* monoclinic Cd4Hg2S2Te3Se [Cm]: DFT-r2SCAN unit-cell volume (24 atoms) 741.6 Å³, volume per atom 30.90 Å³
* cubic Ir7Ru [Fm-3m]: revTPSS unit-cell volume (32 atoms) 446.6 Å³
* hexagonal MoVN2 [P-6m2]: DFT-PBEsol unit-cell volume (4 atoms) 36.31 Å³
* tetragonal SnHgTl2S4 [I-42m]: DFT-r2SCAN unit-cell volume 422.1 Å³, number of atoms in the cell 16, volume per atom 26.38 Å³
* B1 CsF: rVV10 unit-cell volume 214.8 Å³, number of atoms in the cell 8
* tetragonal GaIn2Zr [P4/mmm]: DFT-PBEsol unit-cell volume 80.63 Å³, number of formula units Z 1, volume per atom 20.16 Å³
* trigonal Cd2Mg6SeS7 [P3m1]: DFT-r2SCAN unit-cell volume 380.6 Å³, number of formula units Z 1
* orthorhombic In3Zn3PtPd2Zr3 [Imm2]: DFT-PBEsol unit-cell volume 418.6 Å³, number of atoms in the cell 24, volume per atom 17.44 Å³
* trigonal MoVTaO6 [P-31c]: r²SCAN+U unit-cell volume 199.4 Å³, number of atoms in the cell 18, volume per atom 11.08 Å³
* 1T-TiSeS [P3m1]: rev-vdW-DF2 unit-cell volume (3 atoms) 60.72 Å³, volume per atom 20.24 Å³
* PtIr5S8 [F-43m]: DFT-r2SCAN unit-cell volume (Z = 4) 958.2 Å³
* tetragonal Ir9RhW2 [P4/mmm]: DFT-r2SCAN unit-cell volume 172.4 Å³, number of atoms in the cell 12
* monoclinic CuBa2O3 [C2/m]: MACE-MPA-0 (machine-learned potential) unit-cell volume (Z = 2) 210.2 Å³, volume per atom 17.52 Å³
* monoclinic SbS2 [C2]: r²SCAN+D3(BJ) unit-cell volume (Z = 8) 573.0 Å³
* triclinic Mo4CrO15 [P1]: r²SCAN+rVV10 unit-cell volume 521.2 Å³, number of formula units Z 2
* orthorhombic Pu2F5 [Ibam]: r²SCAN+U unit-cell volume 384.7 Å³, number of atoms in the cell 28